First-principles data

r2SCAN with spin–orbit coupling predicts that p-type conduction in AgInF4 (P2_1/c) (remark: The undoped crystal's own electrons and holes change the coefficient by 10 μV/K or more up to 10¹⁸ per cm³ at 900 K, and the second set's often at heavier doping and lower temperature too. Those values hang on the gap, and on giving electrons and holes the same relaxation time. r2SCAN usually makes a gap too narrow. HSE06 gives these bands a gap of 2.61 eV; The holes are so heavy that they may hop rather than move in bands, which the calculation assumes) has a highest power factor over relaxation time (300 K) of 8.5 ×10¹⁰ W/(m K² s), a highest power factor over relaxation time (600 K) of 12 ×10¹⁰ W/(m K² s) and a highest power factor over relaxation time (900 K) of 12 ×10¹⁰ W/(m K² s).
r2SCAN with spin–orbit coupling predicts that electrons in CaScO(AsO4) (C2/c) has a highest power factor over relaxation time (300 K) of 2.9 ×10¹⁰ W/(m K² s), a highest power factor over relaxation time (600 K) of 7.9 ×10¹⁰ W/(m K² s) and a highest power factor over relaxation time (900 K) of 14 ×10¹⁰ W/(m K² s).
r2SCAN with spin–orbit coupling gives p-type conduction in Cu2Ga2SeS3 (C2) (remark: The undoped crystal's own electrons and holes change the coefficient by 10 μV/K or more up to 10¹⁸ per cm³ at 900 K, and the second set's often at heavier doping and lower temperature too. Those values hang on the gap, and on giving electrons and holes the same relaxation time. r2SCAN usually makes a gap too narrow. HSE06 gives these bands a gap of 1.93 eV) a highest power factor over relaxation time (with a coefficient of at least 100 microvolt per K, 300 K) of 11 ×10¹⁰ W/(m K² s).
HSE06 with spin–orbit coupling gives p-type conduction in NaTaN2 (R-3m) a highest power factor over relaxation time (300 K) of 16 ×10¹⁰ W/(m K² s), a highest power factor over relaxation time (600 K) of 50 ×10¹⁰ W/(m K² s) and a highest power factor over relaxation time (900 K) of 86 ×10¹⁰ W/(m K² s).
HSE06 with spin–orbit coupling predicts that p-type conduction in Mg3BN3 (magnesium boron nitride) (P6_3/mmc) has a highest power factor over relaxation time (300 K) of 15 ×10¹⁰ W/(m K² s), a highest power factor over relaxation time (600 K) of 32 ×10¹⁰ W/(m K² s) and a highest power factor over relaxation time (900 K) of 47 ×10¹⁰ W/(m K² s).
r2SCAN with spin–orbit coupling gives p-type conduction in Ca2LaAgSe4 (P2/m) (remark: The undoped crystal's own electrons and holes change the coefficient by 10 μV/K or more up to 10¹⁸ per cm³ at 900 K, and the second set's often at heavier doping and lower temperature too. Those values hang on the gap, and on giving electrons and holes the same relaxation time. r2SCAN usually makes a gap too narrow. HSE06 gives these bands a gap of 1.75 eV) a highest power factor over relaxation time (300 K) of 23 ×10¹⁰ W/(m K² s), a highest power factor over relaxation time (600 K) of 42 ×10¹⁰ W/(m K² s) and a highest power factor over relaxation time (900 K) of 50 ×10¹⁰ W/(m K² s).
HSE06 with spin–orbit coupling gives holes in CuInTe2 (I-42d) a highest power factor over relaxation time (with a coefficient of at least 100 microvolt per K, 900 K) of 30 ×10¹⁰ W/(m K² s).
r2SCAN with spin–orbit coupling predicts that electrons in ZnVAsO6 (P-31c) has a highest power factor over relaxation time (300 K) of 8.2 ×10¹⁰ W/(m K² s), a highest power factor over relaxation time (600 K) of 29 ×10¹⁰ W/(m K² s) and a highest power factor over relaxation time (900 K) of 41 ×10¹⁰ W/(m K² s).
r2SCAN with spin–orbit coupling predicts that free carriers (electrons) in CdZn3Se4 (P-4m2) has a highest power factor over relaxation time (300 K) of 1.4 ×10¹⁰ W/(m K² s), a highest power factor over relaxation time (600 K) of 3.8 ×10¹⁰ W/(m K² s) and a highest power factor over relaxation time (900 K) of 6.7 ×10¹⁰ W/(m K² s).
r2SCAN with spin–orbit coupling gives electrons in LaTiNbO6 (C2) (remark: The electrons are so heavy that they may hop rather than move in bands, which the calculation assumes) a highest power factor over relaxation time (300 K) of 8.6 ×10¹⁰ W/(m K² s), a highest power factor over relaxation time (600 K) of 12 ×10¹⁰ W/(m K² s) and a highest power factor over relaxation time (900 K) of 12 ×10¹⁰ W/(m K² s).
HSE06 with spin–orbit coupling gives free carriers (electrons) in K2TiHF7 (P2_1/m) (remark: The electrons are so heavy that they may hop rather than move in bands, which the calculation assumes) a highest power factor over relaxation time (600 K) of 1.4 ×10¹⁰ W/(m K² s) and a highest power factor over relaxation time (900 K) of 1.1 ×10¹⁰ W/(m K² s).
r2SCAN with spin–orbit coupling predicts that holes in SrCa2SbN (P4/mmm) (remark: The undoped crystal's own electrons and holes change the coefficient by 10 μV/K or more up to 10¹⁸ per cm³ at 600 K and up to 10¹⁹ at 900 K, and the second set's often at heavier doping and lower temperature too. Those values hang on the gap, and on giving electrons and holes the same relaxation time. r2SCAN usually makes a gap too narrow. HSE06 gives these bands a gap of 0.87 eV) has a highest power factor over relaxation time (with a coefficient of at least 100 microvolt per K, 300 K) of 3.0 ×10¹⁰ W/(m K² s), a highest power factor over relaxation time (with a coefficient of at least 100 microvolt per K, 600 K) of 10 ×10¹⁰ W/(m K² s) and a highest power factor over relaxation time (with a coefficient of at least 100 microvolt per K, 900 K) of 26 ×10¹⁰ W/(m K² s).
r2SCAN with spin–orbit coupling gives p-type conduction in Ge2OF4 (Cc) (remark: The holes are so heavy that they may hop rather than move in bands, which the calculation assumes) a highest power factor over relaxation time (300 K) of 6.3 ×10¹⁰ W/(m K² s), a highest power factor over relaxation time (600 K) of 11 ×10¹⁰ W/(m K² s) and a highest power factor over relaxation time (900 K) of 13 ×10¹⁰ W/(m K² s).
r2SCAN with spin–orbit coupling gives free carriers (electrons) in Mg2Zn3SeS4 (I-4m2) a highest power factor over relaxation time (300 K) of 1.9 ×10¹⁰ W/(m K² s), a highest power factor over relaxation time (600 K) of 5.2 ×10¹⁰ W/(m K² s) and a highest power factor over relaxation time (900 K) of 9.1 ×10¹⁰ W/(m K² s).
r2SCAN with spin–orbit coupling gives free carriers (electrons) in Hg2CdTe2S (Cmc2_1) (remark: The undoped crystal's own electrons and holes change the coefficient by 10 μV/K or more up to 10¹⁸ per cm³ at 600 K and up to 10¹⁹ at 900 K, and the second set's often at heavier doping and lower temperature too. Those values hang on the gap, and on giving electrons and holes the same relaxation time. r2SCAN usually makes a gap too narrow. HSE06 gives these bands a gap of 0.47 eV) a highest power factor over relaxation time (300 K) of 0.50 ×10¹⁰ W/(m K² s), a highest power factor over relaxation time (600 K) of 1.8 ×10¹⁰ W/(m K² s) and a highest power factor over relaxation time (900 K) of 3.7 ×10¹⁰ W/(m K² s).
r2SCAN with spin–orbit coupling gives free carriers (electrons) in CsCl-type rubidium bromide a highest power factor over relaxation time (300 K) of 2.4 ×10¹⁰ W/(m K² s), a highest power factor over relaxation time (600 K) of 6.5 ×10¹⁰ W/(m K² s) and a highest power factor over relaxation time (900 K) of 12 ×10¹⁰ W/(m K² s).
r2SCAN with spin–orbit coupling gives electrons in HfB2O5 (P21/c) a highest power factor over relaxation time (300 K) of 7.7 ×10¹⁰ W/(m K² s), a highest power factor over relaxation time (600 K) of 17 ×10¹⁰ W/(m K² s) and a highest power factor over relaxation time (900 K) of 22 ×10¹⁰ W/(m K² s).
HSE06 with spin–orbit coupling gives free carriers (electrons) in β-potassium bismuth sulfide a highest power factor over relaxation time (300 K) of 4.0 ×10¹⁰ W/(m K² s), a highest power factor over relaxation time (600 K) of 11 ×10¹⁰ W/(m K² s) and a highest power factor over relaxation time (900 K) of 17 ×10¹⁰ W/(m K² s).
r2SCAN with spin–orbit coupling predicts that p-type conduction in Cu2ZnSiSeS3 (Cm) has a highest power factor over relaxation time (with a coefficient of at least 100 microvolt per K, 300 K) of 19 ×10¹⁰ W/(m K² s).
HSE06 with spin–orbit coupling gives free carriers (electrons) in GeS2 (germanium disulfide) (P4_2/nmc) a highest power factor over relaxation time (300 K) of 20 ×10¹⁰ W/(m K² s), a highest power factor over relaxation time (600 K) of 58 ×10¹⁰ W/(m K² s) and a highest power factor over relaxation time (900 K) of 99 ×10¹⁰ W/(m K² s).
HSE06 with spin–orbit coupling predicts that p-type conduction in Ag2SiTe3 (Cc) has a highest power factor over relaxation time (300 K) of 6.9 ×10¹⁰ W/(m K² s), a highest power factor over relaxation time (600 K) of 19 ×10¹⁰ W/(m K² s) and a highest power factor over relaxation time (900 K) of 29 ×10¹⁰ W/(m K² s).
HSE06 with spin–orbit coupling gives holes in PtP2O6F2 (P-3) (remark: The holes are so heavy that they may hop rather than move in bands, which the calculation assumes) a highest power factor over relaxation time (300 K) of 9.9 ×10¹⁰ W/(m K² s), a highest power factor over relaxation time (600 K) of 11 ×10¹⁰ W/(m K² s) and a highest power factor over relaxation time (900 K) of 11 ×10¹⁰ W/(m K² s).
HSE06 with spin–orbit coupling gives free carriers (electrons) in pyrite-type osmium disulfide (Pa-3) a highest power factor over relaxation time (300 K) of 2.1 ×10¹⁰ W/(m K² s), a highest power factor over relaxation time (600 K) of 5.8 ×10¹⁰ W/(m K² s) and a highest power factor over relaxation time (900 K) of 10 ×10¹⁰ W/(m K² s).
r2SCAN with spin–orbit coupling predicts that free carriers (electrons) in YAuTe2 (Amm2) (remark: The undoped crystal's own electrons and holes change the coefficient by 10 μV/K or more up to 10²¹ per cm³ at 300 K, up to 10²¹ at 600 K and up to 10²¹ at 900 K, and the second set's often at heavier doping and lower temperature too. Those values hang on the overlap, and on giving electrons and holes the same relaxation time. r2SCAN can close a real gap. HSE06 gives these bands no gap) has a highest power factor over relaxation time (300 K) of 0.085 ×10¹⁰ W/(m K² s), a highest power factor over relaxation time (600 K) of 0.30 ×10¹⁰ W/(m K² s) and a highest power factor over relaxation time (900 K) of 0.73 ×10¹⁰ W/(m K² s).